Simulation summary

When SrZnIn3 in Cmcm is calculated with r2SCAN meta-GGA, the reflectivity (450 nm) is 67 %, the reflectivity (550 nm) is 57 %, the reflectivity (633 nm) is 60 % and the reflectivity (650 nm) is 61 %.